SnCuRhNi in F-43m by r2SCAN -> absorptive part of the interband relative permittivity at 0.5 eV 32, absorptive part of the interband relative permittivity at 0.75 eV 19, absorptive part of the interband relative permittivity at 1 eV 20, absorptive part of the interband relative permittivity at 1.25 eV 21, absorptive part of the interband relative permittivity at 1.5 eV 17, absorptive part of the interband relative permittivity at 2 eV 13
Al4Ag8Sr in I4/mmm by r2SCAN -> absorptive part of the interband relative permittivity at 3 eV 8.1, absorptive part of the interband relative permittivity at 5 eV 4.9
CuP4 in P21/c by r2SCAN -> absorptive part of the interband relative permittivity at 0.5 eV 24, absorptive part of the interband relative permittivity at 0.75 eV 20, absorptive part of the interband relative permittivity at 1 eV 14, absorptive part of the interband relative permittivity at 1.25 eV 12, absorptive part of the interband relative permittivity at 1.5 eV 8.1, absorptive part of the interband relative permittivity at 2 eV 7.4
SnZnCa in P63/mmc by r2SCAN -> absorptive part of the interband relative permittivity at 0.5 eV 1.6, absorptive part of the interband relative permittivity at 0.75 eV 0.12, absorptive part of the interband relative permittivity at 1 eV 2.4, absorptive part of the interband relative permittivity at 1.25 eV 51, absorptive part of the interband relative permittivity at 1.5 eV 24, absorptive part of the interband relative permittivity at 2 eV 34
Y2Pd2In in Immm by r2SCAN -> absorptive part of the interband relative permittivity at 0.5 eV 49, absorptive part of the interband relative permittivity at 0.75 eV 39, absorptive part of the interband relative permittivity at 1 eV 29, absorptive part of the interband relative permittivity at 1.25 eV 28, absorptive part of the interband relative permittivity at 1.5 eV 22, absorptive part of the interband relative permittivity at 2 eV 12
MgSc2O in R-3m by r2SCAN -> absorptive part of the interband relative permittivity at 0.5 eV 41, absorptive part of the interband relative permittivity at 0.75 eV 50, absorptive part of the interband relative permittivity at 1 eV 28, absorptive part of the interband relative permittivity at 1.25 eV 26, absorptive part of the interband relative permittivity at 1.5 eV 17, absorptive part of the interband relative permittivity at 2 eV 15
RhSc3B7 in Cmcm by r2SCAN -> absorptive part of the interband relative permittivity at 0.5 eV 39, absorptive part of the interband relative permittivity at 0.75 eV 35, absorptive part of the interband relative permittivity at 1 eV 25, absorptive part of the interband relative permittivity at 1.25 eV 16, absorptive part of the interband relative permittivity at 1.5 eV 13, absorptive part of the interband relative permittivity at 2 eV 16
AlRu6Hf5 in Immm by r2SCAN -> absorptive part of the interband relative permittivity at 0.5 eV 23, absorptive part of the interband relative permittivity at 0.75 eV 14, absorptive part of the interband relative permittivity at 1 eV 13, absorptive part of the interband relative permittivity at 1.25 eV 20, absorptive part of the interband relative permittivity at 1.5 eV 25, absorptive part of the interband relative permittivity at 2 eV 23